compound; symmetry; method; result
Tl2PtCl6; Fm-3m; r2SCAN+rVV10; "cell volume 910.8 Å³; number of formula units Z 4"
Sc2Pt5Zn; Pbam; MACE-MPA-0 (machine-learned potential); cell volume (Z = 2) 256.7 Å³
Zn2SeTe; P3m1; revTPSS; "cell volume 99.81 Å³; number of formula units Z 1"
MgIr2In; Fm-3m; PBEsol; cell volume (Z = 4) 249.3 Å³
Co5GaB2; Immm; r2SCAN; cell volume (Z = 2) 157.8 Å³
Na2BiF5; Amm2; r2SCAN; cell volume (16 atoms) 224.8 Å³
Al4Te3S3; Cm; PBEsol; "cell volume 543.7 Å³; number of atoms in the cell 20; volume per atom 27.19 Å³"
Pd5Ni2Si2Ge2; P3m1; MACE-MPA-0 (machine-learned potential); "cell volume 165.6 Å³; number of formula units Z 1"